[DFT-r2SCAN] rhombohedral Au1 Pt2 Sc4 Zn1 in No. 166: unscreened free-carrier plasma energy ħω_p = 4.52 eV, smallest principal value of unscreened ħω_p = 4.16 eV, energy of the lowest-lying plasmon = 12.56 eV, plasmonic FOM (−Re ε/Im ε) at 633 nm = 0.61, absorptance averaged over the solar spectrum in the opaque limit = 40 %, T_lum (film thickness 10 nm) = 57 %
[r²SCAN+U] rhombohedral F6 Si1 V1 in No. 148: VBM offset between the two spin channels = 4.83 eV, conduction band edge splitting ΔE_c between spin channels = 0.60 eV
[DFT-r2SCAN] orthorhombic Ba3 O7 Sr4 in No. 71: occupation n_5p per Ba atom = 5.9, mean energy of the filled barium 5p states measured from the valence band edge = -10.71 eV, occupation n_2p per O atom = 5.4, mean energy of the filled oxygen 2p states measured from the valence band edge = -1.07 eV
[DFT-r2SCAN] monoclinic Au5 Cr1 in No. 12: modulus of the Cr atomic spin moment with SO coupling = 3.81 μB
[DFT-r2SCAN] triclinic Bi2 O9 S2 in No. 2: ratio of bulk to shear moduli (K/G) = 1.65, longitudinal sound velocity v_L = 3.66 km/s, transverse speed of sound = 2.12 km/s, Debye sound velocity v_D = 2.35 km/s, θ_D = 293 K, minimum phonon thermal conductivity = 0.77 W/mK
[r²SCAN + spin-orbit coupling] monoclinic Ag1 Cd2 Ga1 Se4 in No. 6, electrons (remark: The undoped crystal's own electrons and holes change the coefficient by 10 μV/K or more up to 10²⁰ per cm³ at 300 K, up to 10²⁰ at 600 K and up to 10²⁰ at 900 K, and the second set's often at heavier doping and lower temperature too. Those values, of which some even have their sign reversed, hang on the gap, and on giving electrons and holes the same relaxation time. r2SCAN usually makes a gap too narrow. HSE06 gives these bands a gap of 0.02 eV): Seebeck coefficient (1e+18 cm⁻³ doping, 900 K) = -14 μV/K, Seebeck coefficient (1e+19 cm⁻³ doping, 900 K) = -18 μV/K, Seebeck coefficient (1e+20 cm⁻³ doping, 900 K) = -53 μV/K
[r²SCAN with HSE06 band edges] tetragonal Mg1 O4 Sb2 in No. 135, tin at the antimony position (Sn_Sb) (remark: further charges may be stable): number of unpaired electrons in the 0 charge state = 1, number of unpaired electrons in the -1 charge state = 0.00
[DFT-PBEsol] orthorhombic Mg2 S4 Se1 Zn3 in No. 44: electron band mass = 0.18 m_e